Calculated properties

AlFeMnSi (Pmmm, No. 47); r2SCAN; log moment slope with log volume: 1.04; hydrostatic bulk modulus: 145 GPa
Ti$_3$W$_2$Ta$_4$ (P$\bar{3}$m1, No. 164); PET-MAD-S 1.6 (machine-learned potential); elastic constant C44: 30.29 GPa; Poisson's ratio (Hill average): 0.389; longitudinal speed of sound in a polycrystal: 3.718 km/s; transverse speed of sound in a polycrystal: 1.585 km/s; elastic Debye temperature: 206.7 K
BeO(10$\bar{1}$0) (P6$_3$mc) on Sr$_2$Ge(001) (Pnma); r²SCAN+rVV10; work of separation: 0.97 J/m²; shortest distance across: 2.41 Å; interface dipole: 0.56 eV
La$_4$CTe (C2/c, No. 15); r2SCAN; states at the Fermi level: 0.71 per eV per atom